At the DFT (r2SCAN) level, Zr2Ru5Si2Sb (space group P4/mbm) shows an electric field gradient V_zz at Zr of 6.24 ×10²¹ V/m², a (V_xx − V_yy)/V_zz at the Zr site of 0.61, a size of the Zr NMR quadrupolar coupling C_Q of 26.6 MHz, a highest NQR transition frequency for Zr of 7.50 MHz, an electric field gradient V_zz at Si of -1.71 ×10²¹ V/m² and a (V_xx − V_yy)/V_zz at the Si site of 0.35. According to hybrid DFT (HSE06), a nitrogen dopant on a tellurium site (NTe) in ScBiTe3 (space group No. 160) (site 3a at 0 0 0.82) has a trap level E_t − E_v (0/−) of 0.00 eV and a trap depth E_c − E_t (0/−) of 1.29 eV. According to DFT (r2SCAN), Pd8Sb2Te (space group No. 12) has a Bader partial charge averaged over Pd sites of -0.19 e, a Bader partial charge averaged over Sb sites of 0.62 e and a Bader partial charge averaged over Te sites of 0.28 e. According to hybrid DFT (HSE06), the barium self-interstitial (Ba_i) in rhombohedral TiBaO3 has an E_ZPL (hole capture, initial charge +1) of 3.39 eV, a d_FC (hole capture, initial charge state +1) of 0.93 eV, a ⟨ħω⟩ (h⁺ capture, initial q = +1) of 79 meV, a S (Huang–Rhys, lower bound) for h⁺ capture at q = +1 of 11.7, a classical NMP hole-capture barrier (initial charge state +1) of 1.63 eV and a photoluminescence peak energy for radiative recombination of a valence-band hole with the defect in charge state +1 of 2.46 eV. According to DFT (r2SCAN), Y3MgIr2 (space group P4/mmm) (remark: metallic, and in good metals electrons carry most of the heat) has a Pugh's ductility index (B/G) of 2.63, a longitudinal wave velocity of 3.68 km s⁻¹, a transverse wave speed c_T of 1.85 km s⁻¹, a mean acoustic wave velocity of 2.07 km s⁻¹, a characteristic Debye temperature Θ of 219 K and a κ_ph,min of 0.51 W/m·K. At the DFT (r2SCAN) level, the (120) surface of Ti3Mo3B4 (space group Amm2) shows an E_surf of 3.27 J/m^2. At the vdW-DF3-opt2 level, Cu2O (space group No. 96) shows a DOS near E_F (about ±0.4 eV) of 0.072 states/eV per atom and a relative energy vs. the Pn-3m polymorph of 155.2 meV/atom. According to DFT (r2SCAN), MnTi2Hf (space group No. 71) has an elastic tensor component C11 of 277 GPa, an elastic tensor component C12 of 85.8 GPa, an elastic tensor component C13 of 73.0 GPa, an elastic tensor component C22 of 238 GPa, an elastic tensor component C23 of 87.7 GPa and an elastic tensor component C33 of 256 GPa. At the DFT (r2SCAN) level, NiPd4Cu3 (space group Im-3m) shows a density ρ of 10.59 g/cc, an energy above the lowest-energy combination of other phases of 16 meV/atom, a cohesive energy per atom of 4.17 eV atom⁻¹ and a DOS at E_F of 0.39 per eV per atom. At the DFT (r2SCAN) level, defect chalcopyrite Ga2MnS4(1 0 1) (remark: may be polar) shows an E_surf of 0.62 J/m^2. According to DFT (r2SCAN), RuNiCa (space group No. 74) has an absorption cross section per particle volume (C_abs/V) for a small sphere immersed in water, 400 to 700 nm of 16 μm²/μm³ and an absorption cross section per particle volume (C_abs/V) for a small sphere immersed in water, 700 to 1350 nm of 3.8 μm²/μm³. According to DFT-PBEsol, Sn2FeZr4Hf2 (space group No. 38) has a DOS near E_F (about ±0.2 eV) of 1.076 states/eV per atom, an isotropic shear modulus μ (Hill approximation) of 54.71 GPa, a modulus of elasticity (Hill average) of 142.4 GPa, a polycrystalline Poisson's ratio ν (Hill average) of 0.301, a polycrystalline longitudinal sound velocity of 4.591 km s⁻¹ and a transverse elastic wave velocity in the polycrystal of 2.447 km s⁻¹. According to r2SCAN+rVV10, amorphous In15Sb5Se80 (remark: a learned potential made the glass) has a density ρ of 4.88 g/cc. At the DD-r2SCANH+SOC level, SrV2O6 (space group C2/m) (on the lattice of BaV2O6) shows a computed electronic band gap of 5.98 eV. At the r2SCAN+rVV10 level, Au(110) on Gd2Ti2O7(110) shows a smallest cross-interface atomic separation of 2.24 Å and an interfacial dipole of 1.09 eV. At the DFT (r2SCAN) level, ScBaSiF (space group No. 129) (-0.75% biaxial strain in the (100) plane) shows a softest optical mode frequency at q = 0 (negative if unstable) of 63.77 1/cm.